First-principles data

| crystal | theory | crystal density [g/cm^3] | energy relative to the most stable decomposition products [meV/atom] | cohesive energy per atom [eV atom⁻¹] | experiment |
|---|---|---|---|---|---|
| Fe2P-type barium iodide | r²SCAN | 5.07 | -292 | 3.60 | BaI2 (Pnma): density = 5.15 g/cm³ (printed as specific gravity), cohesive energy = 244.8 kcal/mol (298 K) |